Task: estimate the Ziman's formula (on r2SCAN's electron-phonon coupling, with PBEsol's spin-orbit correction) result for La10Sn4O3 [I4/mmm, #139].
Answer: d ln ρe-ph/dT at T = 300 K (r2SCAN, SOC-corrected where applicable) 0.352 % per K

Task: estimate the Ziman's formula (on r2SCAN's electron-phonon coupling, with PBEsol's spin-orbit correction) result for AcMgCdAl2 [P42/mmc, #131] (spin-orbit: if heavy).
Answer: d ln ρe-ph/dT at T = 300 K (r2SCAN, SOC-corrected where applicable) 0.367 % per K

Q: What does Ziman's formula (on r2SCAN's electron-phonon coupling, with PBEsol's spin-orbit correction) give for ScHf2N3 [P-3m1, #164] (spin-orbit: if heavy)?
A: The d ln ρe-ph/dT at T = 300 K (r2SCAN, SOC-corrected where applicable) is 0.436 % per K.

Task: estimate the Ziman's formula (on r2SCAN's electron-phonon coupling, with PBEsol's spin-orbit correction) result for Ta2Re [I4/mmm].
Answer: d ln ρe-ph/dT at T = 300 K (r2SCAN, SOC-corrected where applicable) 0.364 % per K